{"formula": "δ-Al3Pd2", "xc": "PET-OMAD-S (machine-learned potential)", "conventional cell volume [Å³]": 78.85, "number of atoms in the cell": 5}
{"formula": "S8Sn3Zr", "sg": "R-3m", "xc": "HSE06+D3(BJ)", "conventional cell volume (hexagonal axes) [Å³]": 793.1, "number of atoms in the cell": 36}
{"formula": "NO2SbSr", "sg": "Ima2", "xc": "HSE", "conventional cell volume (Z = 4) [Å³]": 259.7}
{"formula": "Ag2CoF6", "sg": "Pc", "xc": "r²SCAN", "conventional cell volume [Å³]": 257.4, "number of atoms in the cell": 18, "volume per atom [Å³]": 14.30}
{"formula": "NbS (niobium monosulfide)", "sg": "I4_1md", "xc": "r²SCAN", "conventional cell volume (8 atoms) [Å³]": 125.0}
{"formula": "Pb2HfO4", "sg": "I4/mmm", "xc": "LDA", "conventional cell volume [Å³]": 208.5, "number of formula units Z": 2}
{"formula": "O9Sr3Ti2Zr", "sg": "P-3m1", "xc": "r²SCAN", "conventional cell volume (15 atoms) [Å³]": 190.0}
{"formula": "zircon-type yttrium arsenate", "xc": "GGA-PBE", "conventional cell volume (Z = 4) [Å³]": 325.2}
{"formula": "AgZn2AlTe4", "sg": "I-42m", "xc": "optPBE-vdW", "conventional cell volume (Z = 2) [Å³]": 494.0}
{"formula": "Sc5Al3N8", "sg": "Cmm2", "xc": "GGA-PBEsol", "conventional cell volume [Å³]": 325.9, "number of atoms in the cell": 32}
{"formula": "AsGa4In3P6", "sg": "R3m", "xc": "GGA-PBEsol", "conventional cell volume (hexagonal axes) [Å³]": 953.3, "number of formula units Z": 3}
{"formula": "Hf3Pd2Zr", "sg": "P4mm", "xc": "PET-MAD-S 1.6 (machine-learned potential)", "conventional cell volume [Å³]": 117.0, "number of formula units Z": 1}
{"formula": "LaMn6Sn4Ge2", "sg": "P6/mmm", "xc": "r²SCAN", "remark": "doubtful", "conventional cell volume [Å³]": 252.0, "number of formula units Z": 1}
{"formula": "CuNiSe2", "sg": "P-1", "xc": "r²SCAN", "conventional cell volume (8 atoms) [Å³]": 133.0}
{"formula": "PtS8Ti3", "sg": "R-3m", "xc": "rev-vdW-DF2", "conventional cell volume (hexagonal axes) [Å³]": 698.2, "number of atoms in the cell": 36}
{"formula": "CaCu5-type Co5La", "sg": "P6/mmm", "xc": "PET-OMat-S (machine-learned potential)", "conventional cell volume [Å³]": 86.90, "number of atoms in the cell": 6}
{"formula": "Si4W3", "sg": "I4/mmm", "xc": "HISS+SOC", "conventional cell volume [Å³]": 189.3, "number of atoms in the cell": 14}
{"formula": "HfTi2PtAu2Al3", "sg": "Amm2", "xc": "GGA-PBEsol", "conventional cell volume [Å³]": 301.7, "number of atoms in the cell": 18}
{"formula": "CdF6Si", "sg": "R-3", "xc": "r²SCAN", "conventional cell volume (hexagonal axes) [Å³]": 295.8, "number of formula units Z": 3}
{"formula": "As2Ba3Be3H3P", "sg": "R3", "xc": "r²SCAN", "conventional cell volume (hexagonal axes) [Å³]": 653.4, "number of atoms in the cell": 36}
{"formula": "AsLi2PPb", "sg": "P4mm", "xc": "PET-MAD-S 1.6 (machine-learned potential)", "conventional cell volume [Å³]": 107.0, "number of formula units Z": 1, "volume per atom [Å³]": 21.39}
{"formula": "Fe3Pd3Pt2", "sg": "P-4m2", "xc": "MACE-MPA-0 (machine-learned potential)", "conventional cell volume (8 atoms) [Å³]": 115.5}
{"formula": "Au9Mg", "sg": "P-3m1", "xc": "r²SCAN", "conventional cell volume [Å³]": 349.2, "number of atoms in the cell": 20}
{"formula": "HfNbAs", "sg": "Pnma", "xc": "r²SCAN", "conventional cell volume (Z = 4) [Å³]": 215.0}